La4CoAg (C2/c) was studied in r2SCAN, where its plasma frequency equals 2.03 eV, its rms Fermi velocity equals 2.28 ×10⁵ m/s, its resistivity times mean free path equals 29.5 ×10⁻¹⁶ Ω m², its lowest plasma frequency equals 1.82 eV, its highest plasma frequency equals 2.19 eV and its resistivity times mean free path along best axis equals 25.7 ×10⁻¹⁶ Ω m².
Bi(0001) on a hexagonal MoS2(0001) substrate was studied in r²SCAN+rVV10, where its shortest distance across equals 3.35 Å and its interface dipole equals -0.72 eV.
Fe4CoSi (P4/mmm) was studied in r2SCAN, where its wavelength (dip in reflectance) equals 450 nm and its reflectance (dip in reflectance) equals 50 %.
Within r2SCAN, Tb12P3Se10 (R3) is found to have a bulk modulus of 76 GPa.